Calculated properties

ZnGeS3 (R3m) was studied in PBE+D3(BJ), where its volume of the conventional unit cell (hexagonal axes, Z = 3) equals 281.6 Å³.